Computed values

Within r2SCAN, Rh3La2GeSi4 (P-4m2, no. 115) is found to have a DOS(EF) of 0.45 per eV per atom.